Computed values

Sr6Bi3O (Cmc21); r2SCAN+rVV10; unit cell volume: 1564 Å³; number of formula units Z: 4
CrFeSi2 (P21); r2SCAN; unit cell volume (Z = 2): 92.80 Å³
PbSr3S4 (P4/mmm); rSCAN; unit cell volume (8 atoms): 218.6 Å³
MgPt6Ag (Fm-3m); rSCAN; unit cell volume (Z = 4): 494.9 Å³; volume per atom: 15.47 Å³